The (001) surface plane of La3GaOS5 (No. 62) (GaS-terminated, with S and La beneath, from the bulk band edges) was studied in r2SCAN, where its surface EA equals 5.17 eV. The (10-10) surface plane of Rb3Sb2Br9 (No. 164) (terminated by a half-occupied layer of RbBr, with 2 Br beneath, from the bulk band edges) was studied in r2SCAN+rVV10, where its surface EA equals 3.48 eV. The (011) surface plane of La3NbO7 (No. 20) (O-terminated, with O and O beneath, from the bulk band edges) was studied in r2SCAN, where its surface EA equals 2.50 eV. Within r2SCAN, the (001) surface of Rb3NpO4(OH)2·H2O (P21/c) (ending in Rb over O, from the bulk band edges) is found to have a surface EA of 3.16 eV. The (001) surface plane of Na2PdF4 (No. 14) (F-terminated, with Na beneath, from the bulk band edges) was studied in HSE06, where its surface EA equals 2.78 eV. Within HSE06@PBE, a two-dimensional crystal of orthorhombic Sb2S3 (2-layer) is found to have a surface EA of 3.90 eV. The (001) surface plane of SrCuSbOSe2 (No. 11) (Cu-terminated, with Se beneath, from the bulk band edges) was studied in HSE06, where its surface EA equals 3.59 eV. Within r2SCAN, the (001) surface of Pr2SiO4(CN2) (P-1) (ending in ON over Pr, from the bulk band edges) (remark: 4f levels left out) is found to have a surface EA of 1.28 eV. The (110) surface plane of Sn2OFBr (No. 67) (film thickness 5.1 Å) was studied in r2SCAN+D3(BJ)-ATM, where its surface EA equals 2.53 eV. Within HSE06, the (0001) surface plane of ScInS2 (No. 166) (terminated by a half-occupied layer of In, with S beneath, from the bulk band edges) is found to have a surface EA of 3.43 eV. Within HSE06, the (010) surface of Ba2TiS4 (P21/m) (ending in S over Ba2TiS2, from the bulk band edges) is found to have a surface EA of 3.15 eV. The (100) surface plane of Rb2PdH4 (No. 136) (film thickness 11.6 Å) was studied in AM05, where its surface EA equals 0.99 eV. The (110) surface plane of HfTi2Pd4Sb4 (No. 121) (Pd-terminated, with Ti2Sb2 beneath, from the bulk band edges) was studied in HSE06, where its surface EA equals 3.61 eV. Within r2SCAN+rVV10, the (10-12) surface of SrMn2Sb2 (P-3m1) (ending in Sb over Mn, from the bulk band edges) is found to have a surface EA of 3.67 eV. Within HSE06, the (0001) surface plane of BaNi4O8 (No. 166) (terminated by a half-occupied layer of Ba, with 4 O beneath, from the bulk band edges) is found to have a surface EA of 1.49 eV. The (21-30) surface of wurtzite CdSe (P63mc) (ending in CdSe over CdSe, from the bulk band edges) was studied in r2SCAN+rVV10, where its surface EA equals 4.90 eV. When CdSe (hexagonal, P63mc) is measured, the surface electron affinity is 4.95 eV. The (010) surface plane of ordered In0.5Al0.5N (No. 33) (film thickness 6.6 Å) was studied in HSE06, where its surface EA equals 3.74 eV. Within HSE06@PBE, a two-dimensional crystal of ordered In0.75Ga0.25Te (-1.5% uniaxial strain along the shortest lattice vector) is found to have an EA of 3.69 eV. The (20-1) surface plane of Pt2SnSe6 (No. 12) (Se-terminated, with 2 Se beneath, from the bulk band edges) was studied in HSE06, where its surface EA equals 4.55 eV. The (001) surface of BaTeSe2 (C2/c) (7.2 Å film) was studied in PBEsol, where its surface EA equals 4.21 eV. A sheet of GeSbTe3 (R-3) (2 layers) was studied in optB86b-vdW, where its surface EA equals 4.45 eV. The (10-1) surface plane of Bi3SbSe3 (No. 11) (Bi-terminated, with Sb beneath, from the bulk band edges) was studied in HSE06, where its surface EA equals 4.28 eV. Within HSE06, the (201) surface plane of In2GeSe4 (No. 12) (Se-terminated, with Se and In beneath, from the bulk band edges) is found to have a surface EA of 4.59 eV. Within r2SCAN, the (001) surface of Ba3Lu2O6 (I4/mmm) (ending in O over Ba, from the bulk band edges) is found to have a surface EA of 1.55 eV. Within r2SCAN, the (111) surface plane of FeSi-type OsSi (No. 198) (Si-terminated, with 3 Os beneath, from the bulk band edges) is found to have a surface EA of 4.69 eV. The (121) surface of Sr4Te3Se (P2/c) (ending in Sr4Te3Se over Sr4Te3Se, from the bulk band edges) was studied in HSE06, where its surface EA equals 2.35 eV. The (10-11) surface of Mg2SeS (R-3m) (ending in half a plane of Se over Mg, from the bulk band edges) was studied in r2SCAN, where its surface EA equals 3.27 eV. The (100) surface plane of MnW2Se2S4 (No. 7) (S-terminated, with W, S and S beneath, from the bulk band edges) was studied in HSE06, where its surface EA equals 4.56 eV. Within HSE06, the (110) surface plane of ordered Ba0.75Sr0.25TiO3 (No. 107) (terminated by a half-occupied layer of O, with BaSrTi2O2 beneath, from the bulk band edges) is found to have a surface EA of 3.54 eV. The (11-20) surface of CaZnGe (P63/mmc) (8.5 Å film) was studied in HSE12, where its surface EA equals 3.08 eV. The (13-3) surface plane of Cu2SiSe3 (No. 9) (Cu2SiSe3-terminated, with Cu2SiSe3 beneath, from the bulk band edges) was studied in r2SCAN, where its surface EA equals 4.53 eV. Within HSE06, the (100) surface plane of CsSbS2 (No. 14) (Cs-terminated, with S beneath, from the bulk band edges) is found to have a surface EA of 1.94 eV.